DFT results

## Tb2PtGa4Si2 in I4/mmm, #139
r2SCAN meta-GGA results
ΔE_f: -0.65 eV atom⁻¹

## (101)-oriented BaCu2O2 surface in I41/amd, #141, outermost layer a half layer of Cu, subsurface BaO, from the bulk band edges
r2SCAN meta-GGA results
surface EA: 1.07 eV

## Ni2PdPtSn2 in P4mm, #99
r2SCAN meta-GGA results
closest Ni–Sn contact distance: 2.59 Å
closest Pt–Sn contact distance: 2.66 Å
closest Pd–Sn contact distance: 2.67 Å

## Ti3Sb in Cmcm, #63
MS-PBEl results
density of states N(E) averaged over approximately E_F ± 0.2 eV: 1.071 states/eV per atom

## KTlHg2F8 in P2/m
HSE06 hybrid DFT results
calculated E_g: 3.33 eV

## FePd3 in R-3m, (11-20) surface, 5.4 Å film
r2SCAN+rVV10 results
density of states N(E) averaged over approximately E_F ± 0.2 eV: 0.886 states/eV per atom
spin polarisation near the Fermi level: -49.77 %
largest single-site spin moment (m_max): 3.432 μ_B

## Ba2Rh2Sn3 in C2/m, #12
r2SCAN meta-GGA results
mean atoms-in-molecules (AIM) basin volume for Ba: 28.3 Å^3
mean atoms-in-molecules (AIM) basin volume for Rh: 24.3 Å^3
mean atoms-in-molecules (AIM) basin volume for Sn: 27.0 Å^3

## (11-1)-oriented tellurium dibromide surface in P1, #1
r2SCAN+rVV10 results
remark: perhaps lowered by a distortion
surface energy σ: 0.24 J m-2

## (100)-oriented aluminum fluoride surface in Pm-3m, #221, outermost layer a half layer of F, subsurface AlF2, from the bulk band edges
r2SCAN meta-GGA results
surface ionisation energy: 12.11 eV

## Li4MnSbO6 in C2, #5
r2SCAN+U results
effective mass of holes in the b direction: 5.7 m0
hole effective mass m_h* at 14° from the (001) normal: 6.6 m0
hole effective mass at 14° from the a axis: 23 m0

## NaEuPS4 in P21/m, #11
r2SCAN meta-GGA results
remark: has imaginary modes
largest imaginary phonon frequency: -55 cm⁻¹
highest phonon frequency ω_max: 607 cm⁻¹
highest Γ-point LO phonon wavenumber: 601 cm⁻¹

## Au7Al5 in C2/m
r2SCAN meta-GGA results
imaginary dielectric function ε_2 (interband only) at 0.5 eV: 79
imaginary dielectric function ε_2 (interband only) at 0.75 eV: 64
imaginary dielectric function ε_2 (interband only) at 1 eV: 57
imaginary dielectric function ε_2 (interband only) at 1.25 eV: 39
imaginary dielectric function ε_2 (interband only) at 1.5 eV: 36
imaginary dielectric function ε_2 (interband only) at 2 eV: 26

## Sc3Os2Au in P4/mmm, #123
SCAN+rVV10 results
density of states N(E) averaged over approximately E_F ± 0.4 eV: 0.423 states/eV per atom

## Eu2Pt4AlSi3 in P-4m2, #115
r2SCAN meta-GGA results
mean atoms-in-molecules (AIM) charge on Eu: 1.44 e
mean atoms-in-molecules (AIM) charge on Pt: -1.77 e
mean atoms-in-molecules (AIM) charge on Al: 1.93 e
mean atoms-in-molecules (AIM) charge on Si: 0.75 e

## K2InSi4O10(OH) in P21/m, #11
r2SCAN meta-GGA results
ΔE_f: -2.63 eV atom⁻¹

## MgCrSi2O6 in C2/c, #15
r2SCAN+U results
hole band mass in a direction inclined at 4° to [001]: 30 m0